First-principles data

At the GGA-PBEsol level, Hf2SnGeO8 (Immm) shows a cell volume V of 278.3 Å³ and a number of atoms in the cell of 24.